| compound | space group | theory | remark | magnetic moment [μB/formula unit] |
|---|---|---|---|---|
| MnCoB | Fmmm | PBEsol | - | 2.07 |
| Al1 Fe2 Rh1 | P4/mmm | LDA | another spin order may be lower | 4.15 |
| D03-ordered Fe₃Al | - | HSE06 | - | 8.49 |
| Be3 Te4 Zn1 | P4̄m2 | r2SCAN | - | 0.00 |
| MgIr2Sn2 | P-3m1 | optB86b-vdW | - | 0.00 |
| NbNi4 | R-3m | HSE06 | doubtful: the cell isn't fully relaxed; another spin order may be lower | 2.98 |
| Cl6 Hg3 Se2 U1 | C2/m | r2SCAN+rVV10 | - | 2.00 |
| MgTi2S4 | C2/m | r2SCAN | - | 2.00 |
| MnSiO₃ clinopyroxene | - | PBE | in its own antiferromagnetic order | 0.00 |
| Nb1 O8 Sb3 | P1̄ | r2SCAN | - | 0.00 |
| Br3 Cs1 Mn1 | Pm3̄m | SCAN | - | 0.00 |
| Bi3TeS6 | P21/m | r2SCAN+rVV10 | - | 0.00 |
| Er1 La3 O17 Sm2 Th5 | R3m | r2SCAN0 | 4f moments left out | 2.00 |
| RuPt7 | Fm-3m | r2SCAN | - | 0.00 |
| Be1 Ni1 Si3 | R3m | r2SCAN | - | 0.00 |
| CsK2V2F9 | P63/mmc | r2SCAN | another spin order may be lower | 4.00 |